DFT results

| Compound | Space group | Theory | Bulk modulus [GPa] |
|---|---|---|---|
| HfTiFe$_2$Ir$_2$Ga$_2$ | P$\bar{4}$m2 | r2SCAN | 224 |
| HfGe2 | P6222 | r2SCAN | 126 |
| ordered Si$_2$Se$_{0.75}$S$_{0.25}$ | Cm | BEEF-vdW | 27 |
| CaCuAg | P2$_1$/c | r2SCAN | 60 |
| Fe3GaGe2 | P6/mmm | r2SCAN | 128 |
| Fe$_3$Ni$_{24}$Si$_5$ | Pm$\bar{3}$m | r2SCAN | 228 |
| Nb$_3$SnC$_2$ | P6$_3$/mmc | r2SCAN | 198 |
| Sr$_2$PtSn$_6$ | P$\bar{3}$m1 | r2SCAN | 52 |
| C$_4$H$_{14}$Br$_4$N$_2$Pb | P$\bar{1}$ | r²SCAN+rVV10 | 19 |
| Bi$_2$FeO(SeO$_3$)$_2$Cl$_3$ | P2$_1$/m | r²SCAN+U+rVV10 | 48 |
| Sc$_3$In$_3$N$_2$O$_2$F$_{20}$ | P1 | r2SCAN | 18 |
| Sc$_2$CoNi | Fm$\bar{3}$m | r2SCAN | 106 |
| ordered Cd$_{0.75}$Zn$_{0.25}$Se | P$\bar{4}$3m | r²SCAN+rVV10 | 57 |
| SrNi$_2$Ge | Pmmn | r2SCAN | 72 |
| TaWMo$_2$ | P4/mmm | EAM (force field) | 259 |
| Nb$_2$CS MAX phase | - | r2SCAN | 196 |